Simulation summary

Q: What does r²SCAN give for SrCrMnP2 [No. 119]?
A: The resistivity × MFP, worst axis is 298 ×10⁻¹⁶ Ω m².

Q: What does PBEsol+DMFT give for La2Rh4PdAs3 [No. 115]?
A: The calculated electronic band gap is 0.00 eV.

Q: What does r²SCAN give for SmCoGa4 [No. 63]?
A: The real part ε1 of the complex permittivity for 633 nm light is 3.3 and the imaginary part of the dielectric function at 633 nm is 24.

Task: estimate the r²SCAN result for non-crystalline Al0.67Sc0.33Ox (remark: a learned potential made the glass).
Answer: εs 11.687

Q: What does r²SCAN give for La3Ru2Cu [No. 123]?
A: The real part ε1 of the complex permittivity for 633 nm light is 0.33 and the imaginary part of the dielectric function at 633 nm is 23.

Q: What does HSEsol give for PbLa2Br2 [No. 164]?
A: The net spin moment is 0.00 Bohr magnetons per atom.

Task: estimate the PBEsol + SOC result for Pt5AgSi [No. 123].
Answer: resistivity ρ at 300 K 17.0 μΩ·cm

Task: estimate the r²SCAN result for Cu2Al2TeS3 [C2] (at 300 K).
Answer: a-axis lattice thermal conductivity 6.3 W/mK, b-axis lattice thermal conductivity 5.0 W/mK and lattice thermal conductivity along the c axis 5.9 W/mK